Computed values

## orthorhombic Sr2Pd5In4 (space group Fmmm, No. 69)
r²SCAN results
field gradient Vzz (Sr): 2.97 ×10²¹ V/m²
field gradient's asymmetry (Sr): 0.89
quadrupole coupling size (Sr): 21.9 MHz
highest NQR line (Sr): 3.40 MHz
field gradient Vzz (In): -14.0 ×10²¹ V/m²
field gradient's asymmetry (In): 0.43

## trigonal BaMnPuO6 (space group P-31c, No. 163)
r2SCAN+U results
field gradient Vzz (Ba): -12.6 ×10²¹ V/m²
field gradient's asymmetry (Ba): 0.20
quadrupole coupling size (Ba): 71.8 MHz
highest NQR line (Ba): 36.1 MHz
field gradient Vzz (Mn): -1.22 ×10²¹ V/m²
field gradient's asymmetry (Mn): 0.65

## monoclinic Li4MnCr3O8 (space group C2/m, No. 12)
r2SCAN+U results
field gradient Vzz (Mn): -5.22 ×10²¹ V/m²
field gradient's asymmetry (Mn): 0.20
quadrupole coupling size (Mn): 41.6 MHz
highest NQR line (Mn): 12.4 MHz

## rhombohedral Sr3CaPd8 (space group R3m, No. 160)
r²SCAN results
field gradient Vzz (Ca): -0.14 ×10²¹ V/m²
field gradient's asymmetry (Ca): 0.00
quadrupole coupling size (Ca): 0.135 MHz
highest NQR line (Ca): 0.029 MHz

## Ba3Pd2Sb3 (space group Cmcm)
r2SCAN+rVV10 results
field gradient Vzz (Pd): 3.91 ×10²¹ V/m²
field gradient's asymmetry (Pd): 0.76
quadrupole coupling size (Pd): 62.4 MHz
highest NQR line (Pd): 17.2 MHz

## tetragonal SrOs2P2 (space group I4/mmm, No. 139)
r²SCAN results
field gradient Vzz (Sr): -4.93 ×10²¹ V/m²
field gradient's asymmetry (Sr): 0.00
quadrupole coupling size (Sr): 36.3 MHz
highest NQR line (Sr): 6.06 MHz
field gradient Vzz (P): -1.37 ×10²¹ V/m²
field gradient's asymmetry (P): 0.00

## orthorhombic Ni4Cu3Sn (space group Pmma, No. 51)
r²SCAN results
field gradient Vzz (Sn): -4.12 ×10²¹ V/m²
field gradient's asymmetry (Sn): 0.10

## Ba2ZnSn3 (space group Pmm2)
r²SCAN results
field gradient Vzz (Zn): 4.37 ×10²¹ V/m²
field gradient's asymmetry (Zn): 0.67
quadrupole coupling size (Zn): 12.9 MHz
highest NQR line (Zn): 3.60 MHz

## rhombohedral La5Co2B6 (space group R-3m, No. 166)
r²SCAN results
field gradient Vzz (Co): -1.71 ×10²¹ V/m²
field gradient's asymmetry (Co): 0.00
quadrupole coupling size (Co): 17.3 MHz
highest NQR line (Co): 3.72 MHz
field gradient Vzz (B): 0.52 ×10²¹ V/m²
field gradient's asymmetry (B): 0.04

## trigonal Ca3LaPt8 (space group P3m1, No. 156)
r²SCAN results
field gradient Vzz (La): 0.64 ×10²¹ V/m²
field gradient's asymmetry (La): 0.00
quadrupole coupling size (La): 3.19 MHz
highest NQR line (La): 0.683 MHz

## orthorhombic C5H4CuN3O (space group Pnma, No. 62)
r2SCAN+rVV10 results
field gradient Vzz (Cu): 5.01 ×10²¹ V/m²
field gradient's asymmetry (Cu): 0.79
quadrupole coupling size (Cu): 26.6 MHz
highest NQR line (Cu): 14.6 MHz
field gradient Vzz (O): 9.33 ×10²¹ V/m²
field gradient's asymmetry (O): 0.19

## KTlGeTe2S (space group C2/m)
r2SCAN+rVV10 results
field gradient Vzz (Ge): 5.49 ×10²¹ V/m²
field gradient's asymmetry (Ge): 0.93
quadrupole coupling size (Ge): 26.0 MHz
highest NQR line (Ge): 4.01 MHz
field gradient Vzz (S): -14.9 ×10²¹ V/m²
field gradient's asymmetry (S): 0.46

## Rb2SrPuO6 (space group Fm-3m)
r²SCAN results
field gradient Vzz (Rb): 0.00 ×10²¹ V/m²
field gradient Vzz (Sr): 0.00 ×10²¹ V/m²
field gradient Vzz (Pu): 0.00 ×10²¹ V/m²
field gradient Vzz (O): 5.08 ×10²¹ V/m²
field gradient's asymmetry (O): 0.00
quadrupole coupling size (O): 3.15 MHz

## triclinic Na3LiRuO5 (space group P-1, No. 2)
r²SCAN results
field gradient Vzz (Li): 0.125 ×10²¹ V/m²
field gradient's asymmetry (Li): 0.91
quadrupole coupling size (Li): 0.121 MHz
highest NQR line (Li): 0.069 MHz
field gradient Vzz (Ru): 10.2 ×10²¹ V/m²
field gradient's asymmetry (Ru): 0.74

## hexagonal Ba4MgRh2Cu (space group P-6m2, No. 187)
r2SCAN+rVV10 results
field gradient Vzz (Mg): 2.10 ×10²¹ V/m²
field gradient's asymmetry (Mg): 0.00
quadrupole coupling size (Mg): 10.1 MHz
highest NQR line (Mg): 3.03 MHz
field gradient Vzz (Cu): 5.29 ×10²¹ V/m²
field gradient's asymmetry (Cu): 0.00

## NaAgPuBr6 (space group P-31c)
r2SCAN+U results
field gradient Vzz (Br): 15.4 ×10²¹ V/m²
field gradient's asymmetry (Br): 0.73
quadrupole coupling size (Br): 115 MHz
highest NQR line (Br): 62.4 MHz